Calculated properties

crystal, space group, functional, remark, Pugh's ductility index (B/G), longitudinal acoustic velocity [km/s], sound velocity v_T (shear mode) [km/s], Debye velocity [km/s], characteristic Debye temperature Θ [K], amorphous limit of the lattice thermal conductivity [W/mK]
La2AgGaS5, Cmc21, DFT-r2SCAN, -, 2.23, 4.55, 2.41, 2.69, 285, 0.66
Ca5Bi3F, I4/mcm, r2SCAN+rVV10, -, 1.52, 3.74, 2.21, 2.45, 239, 0.49
MnFe3V2(PO4)6, P1, r2SCAN+U, -, 3.22, 7.89, 3.70, 4.16, 544, 1.6
Mo9Se11, P63/m, DFT-r2SCAN, "metallic, and in good metals electrons carry most of the heat", 2.24, 3.13, 1.65, 1.85, 191, 0.43
Sc5SbTe4, Immm, r2SCAN+rVV10, "metallic, and in good metals electrons carry most of the heat", 1.94, 4.57, 2.52, 2.81, 286, 0.62
La2CuSi, Amm2, DFT-r2SCAN, "metallic, and in good metals electrons carry most of the heat", 2.22, 3.73, 1.98, 2.21, 223, 0.49
C30H24CoN4O8, P-1, r2SCAN+rVV10, -, 2.26, 4.37, 2.30, 2.57, 363, 1.1
Rb(HF)(H2PO4), Pna21, DFT-r2SCAN, -, 3.39, 3.68, 1.69, 1.91, 245, 0.73